Computed values

Ba10Sb4O3 [I4/mmm]
functional: r2SCAN+rVV10
cell volume: 1122 Å³
number of atoms in the cell: 34
volume per atom: 33.00 Å³

In<sub>7</sub>NP<sub>6</sub> [#160]
functional: GFN1-xTB (tight binding)
volume of the unit cell (hexagonal axes): 1064 Å³
number of formula units Z: 3

CuPb<sub>3</sub>Se<sub>2</sub>Te<sub>2</sub> [#6]
functional: SevenNet-0 (machine-learned potential)
unit-cell volume: 249.6 Å³
number of formula units Z: 1

TaTi<sub>2</sub> [#227]
functional: MACE-MPA-0 (machine-learned potential)
cell volume: 409.7 Å³
number of formula units Z: 8

TiMoN [Pmn21]
functional: r2SCAN+SOC
cell volume (6 atoms): 71.99 Å³

Ti<sub>3</sub>Ir<sub>3</sub>Ge<sub>2</sub>Si [#189]
functional: r2SCAN meta-GGA
volume of the conventional unit cell (9 atoms): 133.8 Å³

Sr<sub>2</sub>ScO<sub>4</sub> [#139]
functional: SevenNet-0 (machine-learned potential)
unit-cell volume (14 atoms): 216.4 Å³

Cu3VO5 [P4/nmm]
functional: r2SCAN+U
volume of the unit cell: 237.2 Å³
number of atoms in the cell: 18

Mg4ZnO5 [C2/m]
functional: r2SCAN+rVV10
unit-cell volume (20 atoms): 186.2 Å³

Li<sub>4</sub>MgTiGa<sub>2</sub> [#115]
functional: DFT (PBEsol)
cell volume: 127.0 Å³
number of formula units Z: 1

Au<sub>2</sub>CaGeSe<sub>2</sub>Te<sub>2</sub> [#5]
functional: DFT (PBEsol)
remark: doubtful: the cells may differ in a second way, such as a distortion that only some of them made, so their differences needn't come from the stated change
cell volume V: 444.7 Å³
number of atoms in the cell: 16
volume per atom: 27.80 Å³

CdSiAsBr [#156]
functional: rev-vdW-DF2
unit cell volume: 221.1 Å³
number of formula units Z: 2